Calculated properties

Within r2SCAN, Ca12O32RuV7 [P1, No. 1] is found to have a conventional cell volume of 662.0 Å³, a number of atoms in the cell of 52 and a volume per atom of 12.73 Å³.
CTaZr [P3m1, No. 156] was studied in PET-OMAD-S (machine-learned potential), where its conventional cell volume equals 45.04 Å³ and its number of atoms in the cell equals 3.
CuF6K2Mn [Fm-3m, No. 225] was studied in MACE-MPA-0 (machine-learned potential), where its conventional cell volume (Z = 4) equals 591.6 Å³.
O3VZn [Cmcm, No. 63] was studied in PBE+U, where its conventional cell volume equals 288.4 Å³, its number of atoms in the cell equals 20 and its volume per atom equals 14.42 Å³.
Within r2SCAN, Ru2NiAl2 [I4mm] is found to have a conventional cell volume of 127.9 Å³ and a number of formula units Z of 2.
Within PET-OMat-S (machine-learned potential), Ga4N3P [P3m1, No. 156] is found to have a conventional cell volume of 109.7 Å³ and a number of formula units Z of 1.
Au2MoO6Pt [Pbcm, No. 57] was studied in r2SCAN, where its conventional cell volume equals 590.4 Å³ and its number of formula units Z equals 4.
Within MACE-MPA-0 (machine-learned potential), GeO8Si3 [Immm, No. 71] is found to have a conventional cell volume of 203.8 Å³, a number of formula units Z of 2 and a volume per atom of 8.491 Å³.
Within CHGNet 0.3.0 (machine-learned potential), AlNiO6Sc2 [R3, No. 146] is found to have a conventional cell volume (hexagonal axes, Z = 3) of 314.2 Å³.
Within HSE06, Lu3ScB8 [P6/mmm] is found to have a conventional cell volume (12 atoms) of 130.9 Å³.
Within r2SCAN, In2GaAlSb4 [Pm] is found to have a conventional cell volume of 257.0 Å³, a number of formula units Z of 1 and a volume per atom of 32.13 Å³.
Within SevenNet-l3i5 (machine-learned potential), AlMg6Sn [P4/mmm, No. 123] is found to have a conventional cell volume of 175.2 Å³, a number of formula units Z of 1 and a volume per atom of 21.90 Å³.
Ba2TiSnO6 [Fm-3m] was studied in PBEsol, where its conventional cell volume equals 532.2 Å³ and its number of formula units Z equals 4.
MgGa8 [I4/mmm] was studied in HSE06, where its conventional cell volume equals 332.5 Å³ and its number of formula units Z equals 2.
Within r2SCAN, BaCaTi2O6 [P4/mmm] is found to have a conventional cell volume (10 atoms) of 121.3 Å³.
NiAs-type BiPt was studied in r2SCAN, where its conventional cell volume (Z = 2) equals 92.08 Å³.